Simulation summary

Within r2SCAN+U, the (010) surface of VBa2O4 [P21/c, monoclinic] (terminated by half a plane of Ba2O2, with Ba beneath, from the bulk band edges) (remark: The ionisation energy lies outside the usual range, so it may be wrong) is found to have a surface electron affinity of 0.38 eV.

Within hybrid DFT (HSE06), the (010) surface of calcium carbodiimide [Pnma, orthorhombic] (CaCN2-terminated, with CaCN2 beneath, from the bulk band edges) is found to have a surface electron affinity of 0.11 eV.

Within DFT (PBEsol), a neutral tellurium monovacancy (site 2 of 4) in a sheet of ordered W0.25Mo0.75SeTe (supercell size: 72 atoms) (remark: doubtful) is found to have an electron affinity of 4.48 eV.

Within DFT (r2SCAN), the (111) surface of NiLaSb [F-43m, cubic] (terminated by half a plane of La, with Sb beneath, from the bulk band edges) is found to have a surface electron affinity of 1.55 eV.

Within DFT (r2SCAN), the (110) surface of ZnCaO2 [Pna21, orthorhombic] (Ca-terminated, with O and Zn beneath, from the bulk band edges) is found to have a surface electron affinity of 2.05 eV.

Within DFT (PBEsol), a (001) film of NiGaO3 (about 9 Å thick ({0001} on the underlying hexagonal axes), with Sc for the outermost Ga) is found to have an electron affinity of 5.87 eV.

Within hybrid DFT (HSE06), the (010) surface of ZnBa2Sb2 [Ibam, orthorhombic] (Ba-terminated, with Sb beneath, from the bulk band edges) is found to have a surface electron affinity of 2.30 eV.

Within hybrid DFT (HSE06), the (010) surface of TiLa2CaO6 [P21/c, monoclinic] (O-terminated, with O and LaO beneath, from the bulk band edges) is found to have a surface electron affinity of 1.77 eV.

The (001) surface of HfGe2F8 [C2/m] (ending in Ge over F, from the bulk band edges) was studied in hybrid DFT (HSE06), where its surface electron affinity equals 1.72 eV.

Within HSEsol, the (100) surface of BiAuCaSe3 [P21/m, monoclinic] (thickness t = 15.1 Å) is found to have a surface electron affinity of 4.23 eV.

The (11-1) surface of NbS4 [C2/c, monoclinic] (terminated by 3 S, with S beneath, from the bulk band edges) was studied in hybrid DFT (HSE06), where its surface electron affinity equals 3.53 eV.

Within hybrid DFT (HSE06), the (011) surface of SbN2F5 [Immm, orthorhombic] (N-terminated, with N beneath, from the bulk band edges) is found to have a surface electron affinity of 5.39 eV.

Within DFT (PBEsol), the (100) surface of AuCuRb2Cl2Br4 [I4/mmm, tetragonal] (thickness t = 11.1 Å) is found to have a surface electron affinity of 5.38 eV.

Within hybrid DFT (HSE06), the (001) surface of magnesium amidoborane monoammoniate [P21/c, monoclinic] (terminated by N (out of NH), with half a plane of H, H (out of NH) and HB beneath, from the bulk band edges) is found to have a surface electron affinity of 1.28 eV.

Within DFT (r2SCAN), the (101) surface of ZrCuSiAs-type ZnLaAsO (As-terminated, with ZnO beneath, from the bulk band edges) is found to have a surface electron affinity of 3.72 eV.

Within MS0, a sheet of ScTeI is found to have an electron affinity of 4.18 eV.

The (100) surface of β-silver vanadium trioxide [Cm, monoclinic] (terminated by half a plane of Ag, with O and O beneath, from the bulk band edges) was studied in hybrid DFT (HSE06), where its surface electron affinity equals 4.43 eV.

Within hybrid DFT (HSE06), the (001) surface of V3IrO9 [C2/c, monoclinic] (terminated by half a plane of IrO, with O beneath, from the bulk band edges) is found to have a surface electron affinity of 4.96 eV.

Within DFT-LDA, a sheet of VNICl3 [P-1] (1 layer) is found to have a surface electron affinity of 5.63 eV.

Within DFT (r2SCAN), the (101) surface of AlCo2Ta2Sb [I-42d, tetragonal] (TaSb-terminated, with Co and TaAl beneath, from the bulk band edges) is found to have a surface electron affinity of 3.58 eV.

The (010) surface of monazite-type yttrium(III) phosphate (terminated by half a plane of O, with O beneath, from the bulk band edges) was studied in DFT (r2SCAN), where its surface electron affinity equals 1.36 eV.

The (011) surface of CoEr6Br10 [P-1, triclinic] (Br-terminated, with Br (out of ErBr), Br, Er (out of ErBr), Er and ErBr beneath, from the bulk band edges) was studied in r2SCAN+rVV10 (remark: 4f levels left out), where its surface electron affinity equals 3.84 eV.

The (010) surface of stannous sulfide [Cmc21, orthorhombic] (Sn-terminated, with S beneath, from the bulk band edges) was studied in r2SCAN+rVV10, where its surface electron affinity equals 3.62 eV. As measured, SnS (Pnma) has a surface electron affinity of 3.65 eV (single crystal, 300 K, XPS and IPES).

The (110) surface of petedunnite (CaZnSi2O6) [C2/c] (ending in O (out of SiO2) over SiO (out of SiO2) and O, from the bulk band edges) was studied in hybrid DFT (HSE06), where its surface electron affinity equals 2.92 eV.